{"compound": "PtS2 on Mo0.75W0.25S2", "method": "r2SCAN+rVV10 with HSE06 band edges", "CBM of PtS₂ relative to Mo₀.₇₅W₀.₂₅S₂ [eV]": -0.186}
{"compound": "MgI₂/MoSSe vdW heterojunction", "method": "r2SCAN+rVV10 with HSE06 band edges", "CBM of MgI₂ relative to MoSSe [eV]": 1.13}
{"compound": "SnS₂/GeS vdW heterojunction", "method": "r2SCAN+rVV10 with HSE06 band edges", "CBM of SnS₂ relative to GeS [eV]": -1.70}
{"compound": "CdBr₂/PdSe₂ vdW heterojunction", "method": "r2SCAN+rVV10 with HSE06 band edges", "CBM of CdBr₂ relative to PdSe₂ [eV]": 0.162}
{"compound": "PdSe2 on SnS", "method": "r2SCAN+rVV10 with HSE06 band edges", "CBM of PdSe₂ relative to SnS [eV]": -0.560}
{"compound": "CaFI/PtSe₂ vdW heterojunction", "method": "r2SCAN+rVV10 with HSE06 band edges", "CBM of CaFI relative to PtSe₂ [eV]": 2.27}
{"compound": "MgI2 on MoS2", "method": "r2SCAN+rVV10 with HSE06 band edges", "CBM of MgI₂ relative to MoS₂ [eV]": 1.66}
{"compound": "WTe₂/MoSeS vdW heterojunction", "method": "r2SCAN+rVV10 with HSE06 band edges", "CBM of WTe₂ relative to MoSeS [eV]": 0.694}
{"compound": "PtTe₂/ZrSeS vdW heterojunction", "method": "r2SCAN+rVV10 with HSE06 band edges", "remark": "unreliable, as it has next to no gap", "CBM of PtTe₂ relative to ZrSeS [eV]": 0.660}
{"compound": "InSe/WSTe vdW heterojunction", "method": "r2SCAN+rVV10 with HSE06 band edges", "CBM of InSe relative to WSTe [eV]": -1.019}
{"compound": "HfNI/SnSe₂ vdW heterojunction", "method": "r2SCAN+rVV10 with HSE06 band edges", "CBM of HfNI relative to SnSe₂ [eV]": 1.19}
{"compound": "SnSe₂/PtTe₂ vdW heterojunction", "method": "r2SCAN+rVV10 with HSE06 band edges", "remark": "unreliable, as it has next to no gap", "CBM of SnSe₂ relative to PtTe₂ [eV]": -0.758}